Computed values

- Mg3Al2Si6O18 (space group Cccm, orthorhombic): DD-r2SCANH theoretical band gap 8.97 eV
- Ag4SiO4 (space group P42/n): HSE06 magnetization M 0.00 μ_B/atom